costibite CoSbS, (1 1 0) face, no spin by r²SCAN -> E_vac − E_VBM 4.8 eV
Co2SiO4 in Fddd, (111) surface by r²SCAN -> E_vac − E_VBM 4.8 eV
LiCaUF8 in I-4, (112) surface, ending in F over F and F, from the bulk band edges by HSE -> E_vac − E_VBM 9.0 eV
cubic Na3PSe4 in I-43m, No. 217, (1 0 0) face, top layer 2 Se, then Na3P, from the bulk band edges by HSE -> E_vac − E_VBM 6.0 eV
Ge2As2Te5 in P-3m1, No. 164, (0001) face by r2SCAN+D4 -> E_vac − E_VBM 4.8 eV
Tm2OS2 in P2_1/c, No. 14, (0 0 1) face, top layer S, then S and O, from the bulk band edges by HSE (remark: 4f levels left out) -> E_vac − E_VBM 6.9 eV
Cu2SiSe3 in Cmc2_1, No. 36, (0 1 0) face, top layer Cu2SiSe3, then Cu2SiSe3, from the bulk band edges by HSE -> E_vac − E_VBM 5.7 eV
AuInO2 in R-3m, No. 166, (01-15) face, top layer half a plane of Au, then O, from the bulk band edges by r²SCAN -> E_vac − E_VBM 5.0 eV
Cu2CdSnTe3Se in Cm, No. 8, (0 1 0) face, top layer CdSnTeSe, then Cu, from the bulk band edges by r2SCAN+rVV10 -> E_vac − E_VBM 5.0 eV
SrAgP in P63/mmc, (10-11) surface, ending in half a plane of Sr over Ag, from the bulk band edges by HSE -> E_vac − E_VBM 2.4 eV
Fe2(SO4)3 in R-3, No. 148, (0001) face, top layer Fe, then 3 O, from the bulk band edges by r2SCAN+U -> E_vac − E_VBM 9.4 eV
BaLa2Te4 in Fd-3m, No. 227, (3 1 1) face by r²SCAN -> E_vac − E_VBM 4.5 eV
bixbyite Y2O3, (1 1 1) face by r2SCAN+rVV10 -> E_vac − E_VBM 5.7 eV
ordered Cd0.2Hg0.6Zn0.2Te in Imm2, No. 44, (1 0 0) face, 6.8 Å film by GGA-PBEsol -> E_vac − E_VBM 4.9 eV
HfMoO4 in I41/amd, (110) surface, 5.3 Å film by HISS -> E_vac − E_VBM 5.7 eV
BaSiO3 in C2/c, (10-1) surface, ending in O over Ba, from the bulk band edges by HSE -> E_vac − E_VBM 7.4 eV
Gd2ZrO5 in Cmcm, (100) surface, ending in Gd2ZrO5 over Gd2ZrO5, from the bulk band edges by HSE -> E_vac − E_VBM 6.3 eV
ordered Mg0.5Zn0.5Se in I-42d, No. 122, (1 0 1) face, top layer half a plane of Se, then Zn, from the bulk band edges by r2SCAN+rVV10 -> E_vac − E_VBM 7.0 eV
LaVO4 in I4_1/a, No. 88, (0 0 1) face, 8.9 Å film by WC -> E_vac − E_VBM 6.6 eV
LuBiO3 in C2/c, No. 15, (1 1 1) face, top layer half a plane of O, then Bi, from the bulk band edges by HSE -> E_vac − E_VBM 6.2 eV
NaCl-type BaPo, (1 1 0) face, 10.0 Å film by SCAN+rVV10 -> E_vac − E_VBM 4.1 eV
SmTiO3 in Pnma, (100) surface, ending in 2 O over Sm, from the bulk band edges by r2SCAN+U (remark: 4f levels left out) -> E_vac − E_VBM 3.4 eV
Na2BiNi2V3O12 in I4_1/acd, No. 142, (1 1 0) face by r2SCAN+U -> E_vac − E_VBM 6.5 eV
Cu2CdSiTeSe3 in Cm, No. 8, (1 1 0) face, top layer half a plane of Cd, then Se, from the bulk band edges by r²SCAN -> E_vac − E_VBM 5.0 eV